First-principles data

hexagonal TaB2(10-12)/tetragonal Zr2Si(211) junction, coincidence cell 3 / r²SCAN+rVV10 / ideal work of separation: 3.98 J m⁻² / minimum distance across the interface d_min: 2.00 Å / ΔΦ (TaB2 relative to Zr2Si): 0.978 eV
ScAu2Sb [P4/mmm] / r2SCAN / plasma energy ħω_p: 5.13 eV / Fermi-surface rms average of v_F: 7.00 ×10⁵ m/s / ρ_0 × λ: 14.4 ×10⁻¹⁶ Ω m² / lowest free-carrier plasma energy: 4.80 eV / largest principal plasma frequency: 5.29 eV / product of resistivity and electron mean free path along the most favourable axis: 14.3 ×10⁻¹⁶ Ω m²
monoclinic BiRhSb [P21/c] / r2SCAN / atomic volume: 23 Å³ per atom
monoclinic HfPdSe2 [P21/c] / r²SCAN+rVV10 shifted to the HSE06 gap / calculated E_onset − E_g: 0.12 eV / direct-transition absorption onset at α = 10 × 10⁴ cm⁻¹: 1.76 eV / direct absorption coefficient at 589 nm: 21 per μm / theoretical maximum power conversion efficiency of a 0.5 μm thick solar cell from direct absorption: 27.1 %
orthorhombic S2Si [Pna21] / r2SCAN / lowest optical-branch frequency at the BZ center (negative for an imaginary mode): 95.18 cm-1
double perovskite La2LiNbO6 / r2SCAN / optical permittivity ε_opt: 4.59 / ionic part of the relative permittivity: 29.2 / optical refractive index: 2.14 / birefringence Δn: 0.044 / optical reflectivity at photon energies below E_g: 0.132 / electronic dipole polarizability: 16.8 Å³ per formula unit
cubic Cs3F6Tb [Fm-3m] / r2SCAN / V_zz at the Tb nucleus: 0.00 ×10²¹ V/m² / V_zz at the F nucleus: -1.05 ×10²¹ V/m² / (V_xx − V_yy)/V_zz at the F site: 0.00
Ti6CrBi2 [P-62m] / r2SCAN / plasma energy ħω_p: 1.31 eV / Fermi-surface rms average of v_F: 1.28 ×10⁵ m/s / ρ_0 × λ: 39.8 ×10⁻¹⁶ Ω m² / lowest free-carrier plasma energy: 1.25 eV / largest principal plasma frequency: 1.43 eV / product of resistivity and electron mean free path along the most favourable axis: 33.8 ×10⁻¹⁶ Ω m²
Ba3Ti2VO9 [C2/m] / r²SCAN+U (remark: has imaginary modes; without LO-TO splitting) / top zone-centre optical mode: 742 cm-1
elpasolite Cs2F6LaNa [Fm-3m] / HSE06 / calculated band-gap energy: 8.8 eV
monoclinic NbSe3 [P21/m] / BLYP (remark: it relaxed far from the starting structure) / magnetic moment: 0.0 μB/atom
rhombohedral ordered CdSe0.2S0.8 [R3m], (11-20) surface, Cd5SeS4-terminated, with Cd5SeS4 beneath, from the bulk band edges / HSE06 / VBM depth below vacuum: 6.3 eV